Computed values

Bi3Al5O12 (Ia-3d)
functional: r²SCAN
share of the positive part of the expansion at 300 K that modes with a negative Grüneisen parameter cancel, by r2SCAN: 0.00 %